- Tl3NbSe4 (I-43m): r2SCAN+rVV10 m*_DOS (electrons) 5.3 m0, effective conduction band density of states (300 K) 3.1e+20 cm^-3, gap to the next-higher conduction band 0.08 eV, mh* 0.72 m0, DOS effective mass m*_DOS (holes) 2.8 m0, effective DOS Nv (T = 300 K) 1.2e+20 cm^-3
- α-CdSO4: vdW-DF3-opt2 E_f -1.46 eV per atom [experiment: formation enthalpy = -933.4 kJ/mol (single crystal, 298 K)]
- Pnma YScO3(001) on Fm-3m Al(110): r2SCAN+rVV10 (remark: this method missed its lab check) zero-frequency relative permittivity of the film's bulk crystal in the out-of-plane direction 23.9, optical permittivity ε_opt of the film material (bulk crystal, along the film normal) 4.44
- ScTe2 (No. 12): r2SCAN+rVV10 elastic stiffness constant C11 141 GPa, elastic stiffness constant C12 37.3 GPa, elastic stiffness constant C13 28.7 GPa, elastic stiffness constant C22 93.2 GPa, elastic stiffness constant C23 40.8 GPa, elastic stiffness constant C33 114 GPa